Compound & Symmetry & Theory & Result \\
\hline
RbLiSnCl6 & P312 & r²SCAN+D3(BJ) & cell volume V (Z = 1) 263.1 Å³; volume per atom 29.23 Å³ \\
PtCoFe$_2$ & No. 10 & GGA-PBE & cell volume V 51.28 Å³; number of formula units Z 1 \\